r2SCAN meta-GGA predicts that intermetallic TiCrPd6 (P4/mmm, #123) has a maximum local spin magnetic moment μ_spin within a sphere of 3.51 μ_B.
r2SCAN meta-GGA predicts that CoRhAs (cobalt rhodium arsenide) (P4/nmm, #129) has a maximum local spin magnetic moment μ_spin within a sphere of 0.76 μ_B.
r2SCAN+U predicts that Cu3Mn2O8 (copper manganese oxide) (P-1, #2) has a maximum local spin magnetic moment μ_spin within a sphere of 1.49 μ_B.
r2SCAN meta-GGA predicts that intermetallic Ir2VIn (P4/mmm, #123) has a maximum local spin magnetic moment μ_spin within a sphere of 0.76 μ_B.